Q: What does r2SCAN shifted to the HSE06 gap give for Ca4NH5 (Immm)?
A: The calculated E_onset − Eg is 0.61 eV, the photon energy at which the direct absorption coefficient reaches 10 μm⁻¹ is 3.57 eV, the absorption coefficient at 589 nm from direct transitions is 0.00 per μm and the limiting efficiency of a 0.5-micrometre-thick solar cell based on the direct absorption spectrum is 4.6 %.

Q: What does r2SCAN+rVV10 shifted to the HSE06 gap give for Rb6HgSe4 (P6_3mc)?
A: The calculated E_onset − Eg is 0.07 eV, the photon energy at which the direct absorption coefficient reaches 10 μm⁻¹ is 2.95 eV, the absorption coefficient at 589 nm from direct transitions is 0.00 per μm and the limiting efficiency of a 0.5-micrometre-thick solar cell based on the direct absorption spectrum is 17.0 %.

Q: What does r2SCAN shifted to the HSE06 gap + SOC give for Sr2PbS3 (Immm)?
A: The calculated E_onset − Eg is 0.00 eV, the photon energy at which the direct absorption coefficient reaches 10 μm⁻¹ is 2.45 eV, the absorption coefficient at 589 nm from direct transitions is 0.00 per μm and the limiting efficiency of a 0.5-micrometre-thick solar cell based on the direct absorption spectrum is 15.8 %.

Task: estimate the r2SCAN+rVV10 shifted to the HSE06 gap result for RbLi2RuCl8 (P-1).
Answer: calculated E_onset − Eg 0.02 eV, photon energy at which the direct absorption coefficient reaches 10 μm⁻¹ 1.40 eV, absorption coefficient at 589 nm from direct transitions 17 per μm and limiting efficiency of a 0.5-micrometre-thick solar cell based on the direct absorption spectrum 28.6 %

Task: estimate the r2SCAN+rVV10 shifted to the HSE06 gap result for Ba3GeP4 (Pnma).
Answer: calculated E_onset − Eg 0.12 eV, photon energy at which the direct absorption coefficient reaches 10 μm⁻¹ 1.37 eV, absorption coefficient at 589 nm from direct transitions 25 per μm and limiting efficiency of a 0.5-micrometre-thick solar cell based on the direct absorption spectrum 28.9 %

Task: estimate the r2SCAN shifted to the HSE06 gap result for Ba3NdRu2O9 (P6_3/m) (remark: 4f levels left out).
Answer: calculated E_onset − Eg 0.25 eV, photon energy at which the direct absorption coefficient reaches 10 μm⁻¹ 1.96 eV, absorption coefficient at 589 nm from direct transitions 9.6 per μm and limiting efficiency of a 0.5-micrometre-thick solar cell based on the direct absorption spectrum 22.2 %

Task: estimate the r2SCAN+rVV10 shifted to the HSE06 gap result for K3Ag2CeCl9 (P-3m1).
Answer: calculated E_onset − Eg 0.33 eV, photon energy at which the direct absorption coefficient reaches 10 μm⁻¹ 1.54 eV, absorption coefficient at 589 nm from direct transitions 13 per μm and limiting efficiency of a 0.5-micrometre-thick solar cell based on the direct absorption spectrum 23.9 %

Task: estimate the r2SCAN+rVV10 shifted to the HSE06 gap result for RbAu3Se2 (P-3m1).
Answer: calculated E_onset − Eg 0.60 eV, photon energy at which the direct absorption coefficient reaches 10 μm⁻¹ 2.72 eV, absorption coefficient at 589 nm from direct transitions 0.00 per μm and limiting efficiency of a 0.5-micrometre-thick solar cell based on the direct absorption spectrum 8.3 %

Q: What does r2SCAN shifted to the HSE06 gap give for CaB9N (R-3m)?
A: The calculated E_onset − Eg is 0.59 eV, the photon energy at which the direct absorption coefficient reaches 10 μm⁻¹ is 3.47 eV, the absorption coefficient at 589 nm from direct transitions is 1.0 per μm and the limiting efficiency of a 0.5-micrometre-thick solar cell based on the direct absorption spectrum is 21.2 %.

Q: What does r2SCAN shifted to the HSE06 gap give for Ca2PaScP4 (P2/m)?
A: The calculated E_onset − Eg is 0.17 eV, the photon energy at which the direct absorption coefficient reaches 10 μm⁻¹ is 1.62 eV, the absorption coefficient at 589 nm from direct transitions is 36 per μm and the limiting efficiency of a 0.5-micrometre-thick solar cell based on the direct absorption spectrum is 23.3 %.